HSE06 with spin–orbit coupling predicts that electrons in α-RbN3 (space group I4/mcm) has a highest power factor normalised by the relaxation time at 300 K of 8.6 ×10¹⁰ W/(m K² s), a highest power factor normalised by the relaxation time at 600 K of 30 ×10¹⁰ W/(m K² s) and a highest power factor normalised by the relaxation time at 900 K of 50 ×10¹⁰ W/(m K² s). r2SCAN predicts that SrCa₃Cu (space group Pm3̄m) has a mean imaginary part of the interband dielectric function from 800 to 2500 nm of 28.